Computed values

compound, space group, functional, remark, hole effective mass (harmonic mean over directions) [mₑ]
Mg2GeSiSb4, I-4, AK13, -, 0.243
RbCrS2O8, "P-3, No. 147", r²SCAN, doubtful, 7.823